Calculated properties

SrIn2N2 (space group P63/mmc), p-type conduction; HSE06 + SOC; highest power factor normalised by the relaxation time at 300 K 8.4 ×10¹⁰ W/(m K² s)
Sb(SeO3)F (space group P21/m), holes; HSE06 + SOC; highest power factor normalised by the relaxation time at 300 K 24 ×10¹⁰ W/(m K² s); highest power factor normalised by the relaxation time at 600 K 56 ×10¹⁰ W/(m K² s); highest power factor normalised by the relaxation time at 900 K 75 ×10¹⁰ W/(m K² s)
SrGeSe2 (space group Pmc21), electrons; HSE06 + SOC; (S²σ/τ)_max at T = 600 K subject to abs(S) ≥ 100 μV/K 7.7 ×10¹⁰ W/(m K² s); (S²σ/τ)_max at T = 900 K subject to abs(S) ≥ 100 μV/K 16 ×10¹⁰ W/(m K² s)
MgHg2S3 (space group Cmc21), p-type conduction; HSE06 + SOC; highest power factor normalised by the relaxation time at 300 K 10 ×10¹⁰ W/(m K² s); highest power factor normalised by the relaxation time at 600 K 30 ×10¹⁰ W/(m K² s); highest power factor normalised by the relaxation time at 900 K 48 ×10¹⁰ W/(m K² s)
CsCeCuS3 (space group Cmcm), holes; r2SCAN + SOC (remark: The undoped crystal's own electrons and holes change the coefficient by 10 μV/K or more up to 10¹⁸ per cm³ at 600 K and up to 10¹⁹ at 900 K, and the second set's often at heavier doping and lower temperature too. Those values hang on the gap, and on giving electrons and holes the same relaxation time. r2SCAN usually makes a gap too narrow); highest power factor normalised by the relaxation time at 300 K 7.1 ×10¹⁰ W/(m K² s); highest power factor normalised by the relaxation time at 600 K 17 ×10¹⁰ W/(m K² s); highest power factor normalised by the relaxation time at 900 K 22 ×10¹⁰ W/(m K² s)
ThAs2 (space group Pnma), electrons; HSE06 + SOC; highest power factor normalised by the relaxation time at 300 K 3.9 ×10¹⁰ W/(m K² s); highest power factor normalised by the relaxation time at 600 K 12 ×10¹⁰ W/(m K² s); highest power factor normalised by the relaxation time at 900 K 20 ×10¹⁰ W/(m K² s)
vacancy-ordered double perovskite Rb2SnBr6 (space group Fm-3m), holes; r2SCAN + SOC; highest power factor normalised by the relaxation time at 300 K 16 ×10¹⁰ W/(m K² s); highest power factor normalised by the relaxation time at 600 K 32 ×10¹⁰ W/(m K² s); highest power factor normalised by the relaxation time at 900 K 39 ×10¹⁰ W/(m K² s)
Ag5(PO4)Se (space group P4/nmm), p-type conduction; HSE06 + SOC; highest power factor normalised by the relaxation time at 300 K 16 ×10¹⁰ W/(m K² s); highest power factor normalised by the relaxation time at 600 K 48 ×10¹⁰ W/(m K² s); highest power factor normalised by the relaxation time at 900 K 73 ×10¹⁰ W/(m K² s)
Pb3Zn3(TeO6)(PO4)2 (space group P321), holes; r2SCAN + SOC (remark: The holes are so heavy that they may hop rather than move in bands, which the calculation assumes); highest power factor normalised by the relaxation time at 300 K 9.3 ×10¹⁰ W/(m K² s); highest power factor normalised by the relaxation time at 600 K 11 ×10¹⁰ W/(m K² s); highest power factor normalised by the relaxation time at 900 K 11 ×10¹⁰ W/(m K² s)
Sn2B2O5 (space group P1), p-type conduction; r2SCAN + SOC (remark: The holes are so heavy that they may hop rather than move in bands, which the calculation assumes); highest power factor normalised by the relaxation time at 300 K 8.3 ×10¹⁰ W/(m K² s); highest power factor normalised by the relaxation time at 600 K 6.8 ×10¹⁰ W/(m K² s); highest power factor normalised by the relaxation time at 900 K 6.1 ×10¹⁰ W/(m K² s)
CaRhF5 (space group C2/c), negative charge carriers (e⁻); r2SCAN + SOC (remark: The undoped crystal's own electrons and holes change the coefficient by 10 μV/K or more up to 10¹⁸ per cm³ at 900 K, and the second set's often at heavier doping and lower temperature too. Those values hang on the gap, and on giving electrons and holes the same relaxation time. r2SCAN usually makes a gap too narrow. HSE06 gives these bands a gap of 3.11 eV); highest power factor normalised by the relaxation time at 300 K 26 ×10¹⁰ W/(m K² s); highest power factor normalised by the relaxation time at 600 K 43 ×10¹⁰ W/(m K² s); highest power factor normalised by the relaxation time at 900 K 53 ×10¹⁰ W/(m K² s)
Sr4N2S (space group Cmcm), p-type conduction; r2SCAN + SOC (remark: The undoped crystal's own electrons and holes change the coefficient by 10 μV/K or more up to 10¹⁹ per cm³ at 900 K, and the second set's often at heavier doping and lower temperature too. Those values, of which some even have their sign reversed, hang on the gap, and on giving electrons and holes the same relaxation time. r2SCAN usually makes a gap too narrow. HSE06 gives these bands a gap of 1.32 eV); highest power factor normalised by the relaxation time at 300 K 6.1 ×10¹⁰ W/(m K² s); highest power factor normalised by the relaxation time at 600 K 14 ×10¹⁰ W/(m K² s); highest power factor normalised by the relaxation time at 900 K 18 ×10¹⁰ W/(m K² s)
CaSc2TiO6 (space group R3), p-type conduction; HSE06 + SOC; highest power factor normalised by the relaxation time at 300 K 22 ×10¹⁰ W/(m K² s); highest power factor normalised by the relaxation time at 600 K 31 ×10¹⁰ W/(m K² s); highest power factor normalised by the relaxation time at 900 K 32 ×10¹⁰ W/(m K² s)
AgAlSnSe4 (space group I-4), p-type conduction; r2SCAN + SOC; highest power factor normalised by the relaxation time at 300 K 25 ×10¹⁰ W/(m K² s); highest power factor normalised by the relaxation time at 600 K 37 ×10¹⁰ W/(m K² s); highest power factor normalised by the relaxation time at 900 K 41 ×10¹⁰ W/(m K² s)
HfFeIrAl (space group F-43m), p-type conduction; r2SCAN + SOC (remark: The undoped crystal's own electrons and holes change the coefficient by 10 μV/K or more up to 10¹⁹ per cm³ at 600 K and up to 10²⁰ at 900 K, and the second set's often at heavier doping and lower temperature too. Those values hang on the gap, and on giving electrons and holes the same relaxation time. HSE06 gives these bands a gap of 1.40 eV); (S²σ/τ)_max at T = 300 K subject to abs(S) ≥ 100 μV/K 4.9 ×10¹⁰ W/(m K² s); (S²σ/τ)_max at T = 600 K subject to abs(S) ≥ 100 μV/K 18 ×10¹⁰ W/(m K² s)
chalcopyrite AgGaTe2, p-type conduction; HSE06 + SOC; (S²σ/τ)_max at T = 300 K subject to abs(S) ≥ 100 μV/K 4.6 ×10¹⁰ W/(m K² s)